Calculated properties

1T-HfSe2 in P-3m1; r²SCAN+rVV10; cell volume (3 atoms): 75.65 Å³
Ti3Rh in Immm; DFT (r2SCAN); cell volume (8 atoms): 124.9 Å³
In2Ga2SbAs3 in R3m; r²SCAN+D4; conventional cell volume (hexagonal axes): 644.1 Å³; number of formula units Z: 3
VTe3 in P21/m; rev-vdW-DF2; unit cell volume: 209.4 Å³; number of atoms in the cell: 8
BaSr3Ti4O12 in R3m; r²SCAN+rVV10; cell volume (hexagonal axes): 724.8 Å³; number of formula units Z: 3
perovskite TlCrO3; r²SCAN+U; unit cell volume: 221.8 Å³; number of formula units Z: 4; volume per atom: 11.09 Å³
BaMgPF in P4/nmm; SCAN+rVV10; conventional cell volume (Z = 2): 174.2 Å³
CdZn2As2 in P-42m; DFT (PBEsol); volume of the unit cell: 216.7 Å³; number of atoms in the cell: 10